- CsMo$_{2}$O$_{4}$F$_{5}$ in C2/c: HSE06+D3 theoretical minimum vertical gap between the valence and conduction bands 4.89 eV, theoretical band gap in the presence of spin-orbit coupling 4.87 eV, theoretical density 3.93 g/cm^3, E$_{compound}$ − E$_{competing}$ phases 43 meV per atom
- tin(II) oxide (SnO) in Cmce: rev-vdW-DF2 theoretical energy band gap 1.3 eV [experimental value: SnO (P4/nmm): band gap 0.7 eV (indirect, optical absorption)]
- hexagonal Ti$_{2}$InN(0001) grown on cubic barium sulfide (100), coincidence cell 2: r2SCAN+rVV10 shortest nearest-neighbor distance across the interface 2.47 angstrom, interface dipole potential 3.07 eV
- Tl2GaCrF6 in Pmmn: r2SCAN+U distance between the nearest chromium and fluorine atoms 1.89 angstrom, distance between the nearest gallium and fluorine atoms 2.07 angstrom, distance between the nearest thallium and fluorine atoms 2.66 angstrom
- CaGaF$_{5}$ in P2$_{1}$2$_{1}$2$_{1}$: r²SCAN energy above the hull (EAH) 20 meV per atom, atomisation energy per atom 4.79 eV per atom, theoretical density 3.84 g/cm^3
- NaTlBa$_{2}$Br$_{6}$ in R3: r2SCAN+rVV10 conduction-band effective mass parallel to the ab plane 1.0 m₀, electron mass parallel to the c-axis 3.9 m₀
- AcVO$_{4}$ in I4$_{1}$/amd: r²SCAN 6d orbital population per Ac atom (occupied states) 1.0, occupied Ac 6d band center relative to the valence band maximum -2.25 eV, 5f orbital population per Ac atom (occupied states) 0.4, occupied Ac 5f band center relative to the valence band maximum -1.61 eV, 3d orbital population per V atom (occupied states) 3.0, occupied V 3d band center relative to the valence band maximum -2.72 eV
- cobalt arsenide sulfide (CoAsS) in Pmn2$_{1}$, shear strain of +2.4% between the [010] and [001] directions: CHGNet 0.3.0 (machine-learned potential) (remark: without LO-TO splitting) highest phonon wavenumber at q = 0 (without LO–TO splitting) 256 cm⁻¹
- AlPt2Tb in P63/mmc, no. 194: r²SCAN shear modulus 50 GPa, Young modulus 134 GPa
- Se$_{2}$S in P1: r2SCAN+rVV10 average phonon frequency of the Se atoms 129 cm⁻¹, average phonon frequency of the S atoms 229 cm⁻¹
- W$_{2}$Fe$_{6}$C in Pmmm: r2SCAN with spin-orbit coupling in second variation orbital magnetic moment of the most magnetic atom (r2SCAN) 0.055 μ_B
- NiMnF$_{6}$ in R$\bar{3}$: spin-polarised G0W0 from HSE06 (with r2SCAN+U's spin-orbit coupling added) conduction-band-edge exchange splitting ΔE$_{ex}$ (G₀W₀/HSE06 + SOC) 0.62 eV, HSE06+G0W0 band gap with spin-orbit coupling 5.26 eV, offset of the lowest unoccupied d level above the conduction band edge from HSE06-based G₀W₀ including spin-orbit coupling 0.00 eV
- ZnS in P63mc: r²SCAN (remark: signs depend on the cell's orientation) Pockels coefficient r$_{33}$ -2.08 pm/V, Pockels coefficient r$_{13}$ 1.02 pm/V, Pockels coefficient r$_{51}$ 1.02 pm/V
- VRu$_{4}$Ge$_{3}$ in Im$\bar{3}$m: r²SCAN E$_{form}$ -0.3 eV per atom
- C14H8AgN3O3 in P-1, No. 2: r2SCAN+rVV10 conduction-band effective mass at 14° from the a axis 0.51 m₀, electron effective mass along a direction 9° from [110] 6.1 m₀
- LuMgCrS4 in Imma: r²SCAN (remark: without scattering by spins) phononic thermal conductivity κ$_{ph}$ parallel to the crystallographic a axis at room temperature from the BTE at the r2SCAN level 9.44 W/(m K), phonon thermal conductivity along b at room temperature from r²SCAN Boltzmann transport calculations 10.59 W/(m K), phonon thermal conductivity along the c axis at room temperature from r2SCAN Boltzmann transport calculations 8.08 W/(m K), mean κ$_{lat}$ at room temperature with no phonon–isotope scattering (r2SCAN phonon BTE) 9.44 W/(m K), highest principal lattice thermal conductivity (LTC) at room temperature from an r2SCAN phonon BTE calculation 10.59 W/(m K)
- germanium disulphide (GeS$_{2}$) in P$\bar{3}$c1: r2SCAN+D4 magnetic moment 0.0 μB/atom
- L12 VRh$_{3}$(100) grown on cubic calcium oxide (100): r2SCAN+rVV10 (remark: this method failed a lab check: work of separation) work of separation W$_{sep}$ 1.32 J m-2
- VCuGa in I4mm: r²SCAN 4p orbital population per Ga atom (occupied states) 2.5, barycentre of the filled part of the Ga 4p band referenced to the Fermi energy -4.14 eV
- RhPt$_{5}$Zn$_{4}$ in P4/mmm: r²SCAN shear modulus 77.8 GPa, Young modulus 208 GPa, Poisson coefficient 0.33, theoretical density 15.6 g/cm^3, bulk modulus (K) 208 GPa, A$_{U}$ 0.56
- SrCa$_{2}$Se$_{3}$ in P$\bar{3}$m1: r2SCAN+rVV10 shifted to the HSE06 gap refractive index extrapolated to infinite wavelength 2.22, ε$_{∞}$ 4.92, refractive index at a wavelength of 589 nm 2.32, long-wavelength refractive-index anisotropy 0.002, refractive-index anisotropy at 589 nm 0.003, constringence 16
- C$_{8}$H$_{8}$CuN$_{6}$O$_{4}$ in P2$_{1}$/c: r2SCAN+rVV10 magnetization 0.044 T
- ScZnGa$_{5}$ in P4/mmm: r²SCAN unscreened Drude plasma energy 6.66 eV, lowest bare plasma energy over all polarisations 6.54 eV, first (lowest) plasmon energy 14.05 eV, Q$_{LSP}$ (−ε′/ε″) at 633 nm 0.72, total solar absorptance of an opaque surface 25 %, visible light transmittance of a 10 nm film 15 %
- Ca3BiP in C2/m: r2SCAN+rVV10 energy separation between the two highest valence bands 0.43 eV